Simulation summary

We ran r2SCAN+rVV10 on orthorhombic Cu2SnTe3(101)/trigonal CaMg2Bi2(0001) (remark: this method failed a lab check: work of separation) and found that its separation work is 0.686 J m-2.